We ran DFT-PBE on WGeSi (space group I4mm) and found that its volume of the unit cell is 87.31 Å³, its number of atoms in the cell is 6 and its volume per atom is 14.55 Å³.

When C14 Laves phase Fe2Ti (space group P6_3/mmc) is calculated with DFT (r2SCAN), the cell volume is 159.6 Å³ and the number of atoms in the cell is 12.

When NbAgCuAl (space group P4mm) is calculated with DFT (r2SCAN), the unit cell volume (4 atoms) is 60.96 Å³.

When AgCuInY (space group Imm2) is calculated with HSE12s, the cell volume V is 159.9 Å³ and the number of formula units Z is 2.

When As2In5Sb3 (space group R3m) is calculated with DFT (r2SCAN), the cell volume V (hexagonal axes) is 975.7 Å³ and the number of formula units Z is 3.

We ran rVV10 on Hf2Zr2S3Se5 (space group P3m1) and found that its volume of the unit cell (12 atoms) is 297.2 Å³ and its volume per atom is 24.77 Å³.

We ran r2SCANh on tetragonal double perovskite GaO6SbSr2 and found that its volume of the conventional unit cell is 241.6 Å³ and its number of formula units Z is 2.

We ran DFT (LDA) on TaW (space group Fd-3m) and found that its unit cell volume is 257.7 Å³ and its number of formula units Z is 8.